Calculated properties

[r²SCAN] B2Co5Sc2Zn (space group P4/mbm): field gradient Vzz (Sc) = 3.00 ×10²¹ V/m², field gradient's asymmetry (Sc) = 0.93, quadrupole coupling size (Sc) = 15.9 MHz, highest NQR line (Sc) = 3.10 MHz, field gradient Vzz (Zn) = 1.62 ×10²¹ V/m², field gradient's asymmetry (Zn) = 0.11
[r²SCAN] Al2AsBi3In2 (space group P3m1), same cell size and shape as In2Al2AsSb3: lowest optical phonon at the zone centre (negative if imaginary) = 16.94 cm⁻¹
[r2SCAN+rVV10] Ga2SeTe2 (space group Cc), absolute temperature 600 K: lattice thermal conductivity (a) = 0.96 W/(m K), lattice thermal conductivity (b) = 0.80 W/(m K), lattice thermal conductivity (c) = 1.4 W/(m K)
[r²SCAN] Mg2CrN3 (space group Cmc21): quadrupole coupling size (Cr) = 22.9 MHz, highest NQR line (Cr) = 11.5 MHz